DFT results

Formula  Space group  Theory  Result
HfCu3Si2  C2/m  r2SCAN  density of states at the Fermi level with spin-orbit coupling 0.24 per eV per atom; atomisation energy per atom including spin-orbit effects 4.82 eV per atom
VIrGa  Cmcm, no. 63  r2SCAN  density of states at the Fermi level with spin-orbit coupling 0.51 per eV per atom
Ba6Au2NS  P2_1/c, no. 14  r2SCAN+rVV10  density of states at the Fermi level with spin-orbit coupling 0.75 per eV per atom
Ta5Al3B  P63/mcm  r2SCAN  density of states at the Fermi level with spin-orbit coupling 0.24 per eV per atom; atomisation energy per atom including spin-orbit effects 6.51 eV per atom
V5W4Zn  P4/mmm, no. 123  r2SCAN  density of states at the Fermi level with spin-orbit coupling 0.71 per eV per atom; atomisation energy per atom including spin-orbit effects 5.55 eV per atom
Hf2InB2  Cmmm, no. 65  r2SCAN  density of states at the Fermi level with spin-orbit coupling 0.30 per eV per atom
Ti2PdPtCu2Ga2  P-4m2  r2SCAN  density of states at the Fermi level with spin-orbit coupling 0.40 per eV per atom
Ag4SbTe4  C2/m, no. 12  r2SCAN+rVV10  density of states at the Fermi level with spin-orbit coupling 0.34 per eV per atom
Y5Rh2Sn  I4/mcm, no. 140  r2SCAN  density of states at the Fermi level with spin-orbit coupling 0.92 per eV per atom
Fe5Ga3Sn2  Cmcm, no. 63  r2SCAN  density of states at the Fermi level with spin-orbit coupling 0.48 per eV per atom
PtVS2  R-3m, no. 166  r2SCAN  density of states at the Fermi level with spin-orbit coupling 0.33 per eV per atom; atomisation energy per atom including spin-orbit effects 4.65 eV per atom
BaNi2Sn2  C2/m, no. 12  r2SCAN  density of states at the Fermi level with spin-orbit coupling 0.53 per eV per atom
Heusler LaAu2In  Fm-3m, no. 225  r2SCAN  density of states at the Fermi level with spin-orbit coupling 0.46 per eV per atom
Ba3Sb2F  Cmcm, no. 63  r2SCAN+rVV10  density of states at the Fermi level with spin-orbit coupling 0.28 per eV per atom
CaAgAu4  F-43m, no. 216  r2SCAN  density of states at the Fermi level with spin-orbit coupling 0.33 per eV per atom
BaLa3Au4  Pm, no. 6  r2SCAN  density of states at the Fermi level with spin-orbit coupling 0.89 per eV per atom
Y3AuAl3Ge2  P-62m, no. 189  r2SCAN  density of states at the Fermi level with spin-orbit coupling 0.47 per eV per atom
MgNi2Sn2  Pmmn, no. 59  r2SCAN  density of states at the Fermi level with spin-orbit coupling 0.38 per eV per atom
Y2Sn3  P4/m  r2SCAN  density of states at the Fermi level with spin-orbit coupling 0.39 per eV per atom
TaVMn  Cmcm  r2SCAN  density of states at the Fermi level with spin-orbit coupling 0.47 per eV per atom; atomisation energy per atom including spin-orbit effects 5.23 eV per atom
Ir2Pt  P-3m1, no. 164  r2SCAN  density of states at the Fermi level with spin-orbit coupling 1.10 per eV per atom; atomisation energy per atom including spin-orbit effects 5.93 eV per atom
La3Pt2Ga4  C2/m, no. 12  r2SCAN  density of states at the Fermi level with spin-orbit coupling 0.37 per eV per atom
Hf4ZrGa  C2/m, no. 12  r2SCAN  density of states at the Fermi level with spin-orbit coupling 0.87 per eV per atom
Ag2Au2Zn  C2/c, no. 15  r2SCAN  density of states at the Fermi level with spin-orbit coupling 0.27 per eV per atom